Calculated properties

We ran r²SCAN+rVV10 with HSE06 band edges on interstitial sulfur (S_i) in Ba2 S4 Ti1 (P21/m) and found that its PL band width W(300 K) for hole capture by the -2 state is 0.50 eV.

We ran r²SCAN with HSE06 band edges on substitutional oxygen on the arsenic site (O_As) in As4 Be2 Ge1 Si1 (I-4) and found that its PL band width W(300 K) for hole capture by the -1 state is 0.33 eV.

We ran r²SCAN with HSE06 band edges on substitutional beryllium on the boron site (Be_B) in neodymium metaborate (NdB3O6) (C2/c) (4e site (0, 0.78, 0.25)) (remark: further charges may be stable) and found that its emission bandwidth at 300 K for electron capture by a center of charge 0 is 0.84 eV.

When an yttrium-site vacancy (V_Y) in yttrium monoaluminate (YAlO3) (Pnma) is calculated with HSE, the emission bandwidth at 300 K for electron capture by a center of charge -2 is 0.75 eV.